First-principles data

crystal & space group & case & method & remark & result \\
\hline
Sc₅Mg₄Pt₄ & I4/m & - & DFT-r2SCAN & - & colour CIELAB (L*) 78; colour CIELAB (a*) -1; colour CIELAB (b*) 7; colour CIELAB (C*) 7 \\
pyrite-type platinum diphosphide & - & positive charge carriers (holes) & r²SCAN + SOC & - & Seebeck coefficient at 600 K (doping 1e+18 per cm³) 630 μV/K; Seebeck coefficient at 600 K (doping 1e+19 per cm³) 432 μV/K; Seebeck coefficient at 600 K (doping 1e+20 per cm³) 240 μV/K; Seebeck coefficient at 600 K (doping 1e+21 per cm³) 81 μV/K \\
SrRhSb₂ & Cmcm & - & r²SCAN+rVV10 & - & states at the Fermi level 0.50 per eV per atom \\
Sr₃Cr₂MoO₉ & P3̄m1 & - & r²SCAN+U & - & bulk over shear modulus 1.56; longitudinal sound speed 7.46 km/s; transverse sound speed 4.39 km/s; mean sound speed 4.86 km/s; Debye temperature 635 K; minimum lattice thermal conductivity 1.7 W/(m K) \\
Y₈PtAs₃Se₄ & R3̄m & - & DFT-r2SCAN & - & states at the Fermi level 0.51 per eV per atom \\
Bi₃SbO₇ & P1̄ & Sn_Bi, Wyck. 2i, x/a = 0.26, y/b = 0.54, z/c = 0.37 & r²SCAN with HSE06 band edges & - & emission width at 300 K (electron capture at charge 0) 0.63 eV \\
amorphous Al56Si44 oxynitride with 29% N & - & - & r²SCAN+rVV10 & a learned potential made the glass; this method failed its lab check; its conductivities tend to be low & Allen-Feldman thermal conductivity (600 K) 1.57 W/(m K) \\
Cu₂FeBr₄ & I4̄2m & - & r²SCAN+U+rVV10 & - & volume 24.9 Å³ per atom \\
Sc₂AuGa₂ & P4/mbm & - & DFT-r2SCAN & - & shear modulus 64.1 GPa; Young's modulus 159 GPa; Poisson ratio 0.24; density 7.66 g/cm³; hydrostatic bulk modulus 102 GPa; universal anisotropy index 0.17 \\
germanium(II) sulfide (GeS) & Cmcm & - & r²SCAN+rVV10 & has imaginary modes & most imaginary phonon frequency -156 cm-1; highest phonon frequency 341 cm-1; highest longitudinal phonon frequency at gamma 339 cm-1 \\
KIrP & P4/nmm & - & r²SCAN+rVV10 & - & states at Fermi level with spin-orbit coupling 0.46 per eV per atom; cohesive energy with spin-orbit coupling 4.36 eV/atom \\
NiCuAl & Amm2 & - & SevenNet-l3i5 (machine-learned potential) & - & volume 14.2 Å³ per atom \\
amorphous Ta44Ti39Ge17 oxide & - & - & r²SCAN+rVV10 & a learned potential made the glass & density 5.739 g/cm³; Young's modulus 88.066 GPa; mean coordination of the cations 5.347; mean bond length 1.919 Å; formation energy -2.905 eV/atom \\
AgIn3As2S2 & P-4m2 & holes & r²SCAN + SOC & The undoped crystal's own electrons and holes change the coefficient by 10 μV/K or more up to 10¹⁸ per cm³ at 300 K, up to 10¹⁹ at 600 K and up to 10²⁰ at 900 K, and the second set's often at heavier doping and lower temperature too. Those values, of which some even have their sign reversed, hang on the gap, and on giving electrons and holes the same relaxation time. r2SCAN usually makes a gap too narrow & highest power factor over relaxation time (300 K) 9.3 ×10¹⁰ W/(m K² s); highest power factor over relaxation time (600 K) 24 ×10¹⁰ W/(m K² s); highest power factor over relaxation time (900 K) 40 ×10¹⁰ W/(m K² s) \\
trigonal La₂O₃ (0001) covered by WSe₂ (0001) & - & - & r²SCAN+rVV10 & - & work of separation 0.352 J/m²; shortest distance across 3.24 Å; interface dipole -0.0161 eV \\
Fr₂PuO₂Br₄ & P2₁/c & - & r²SCAN+U & - & mean Bader charge (Fr) 0.89 e; mean Bader charge (Pu) 2.50 e; mean Bader charge (O) -0.80 e; mean Bader charge (Br) -0.67 e \\